DFT results

Formula; Method; Remark; Result
B2 YAg(100) grown on tetragonal ZrO₂(001); r2SCAN+rVV10; this method failed a lab check: work of separation; interfacial work of separation 2.92 J/m^2
Fd-3m ZnAl2S4(110) on F-43m LiZnN(110); r2SCAN+rVV10; -; "interfacial work of separation 1.13 J/m^2; shortest nearest-neighbor distance across the interface 1.81 angstrom; interfacial dipole energy 0.36 eV"
C2/c MgGeO3(110) on Cmc21 Rb2S3(110), fit 2; r2SCAN+rVV10; -; "interfacial work of separation 0.546 J/m^2; shortest nearest-neighbor distance across the interface 2.47 angstrom; interfacial dipole energy 1.19 eV"
tetragonal CoPt(100) grown on orthorhombic Y₃GaO₆(110); r2SCAN+rVV10; this method failed a lab check: work of separation; interfacial work of separation 1.74 J/m^2
orthorhombic TiGe₂(010) grown on cubic Cu₃Au(100); r2SCAN+rVV10; -; "interfacial work of separation 2.63 J/m^2; shortest nearest-neighbor distance across the interface 2.29 angstrom; contact potential across the interface 0.18 eV"
hexagonal GaN(101̄0) grown on zircon-type TaBO₄(110); r2SCAN+rVV10; -; "interfacial work of separation 1.12 J/m^2; shortest nearest-neighbor distance across the interface 2.00 angstrom"
Al(111) on Zr-ended ZrB2(0001) (aluminium diboride structure); r2SCAN+rVV10; -; "interfacial work of separation 3.61 J/m^2; work of adhesion (capped at twice the metal surface energy) 2.06 J/m^2; wetting angle θ 0 deg; interfacial separation 2.40 angstrom"
Fm-3m ThN(100) on Pm-3m PbTiO3(100); r2SCAN+rVV10; this method failed a lab check: work of separation; interfacial work of separation 2.52 J/m^2
Pnma BaCu2S2(100) on Fd-3m La2Zr2O7(110); r2SCAN+rVV10; -; "interfacial work of separation 1.22 J/m^2; shortest nearest-neighbor distance across the interface 2.02 angstrom; interfacial dipole energy 0.144 eV"
Td-TaIrTe₄(001) grown on orthorhombic LaRh(010); r2SCAN+rVV10; -; "interfacial work of separation 1.13 J/m^2; shortest nearest-neighbor distance across the interface 2.67 angstrom; contact potential across the interface 1.77 eV"
Nb(110) deposited on N-terminated Ta₂N(112̄1); r2SCAN+rVV10; -; "interfacial work of separation 3.89 J/m^2; work of adhesion (capped at twice the metal surface energy) 3.89 J/m^2; wetting angle θ 55 deg; interfacial separation 1.32 angstrom"
body-centered tetragonal In(101) grown on orthorhombic PtSi(011); r2SCAN+rVV10; -; "interfacial work of separation 1.57 J/m^2; shortest nearest-neighbor distance across the interface 2.64 angstrom; contact potential across the interface -1.05 eV"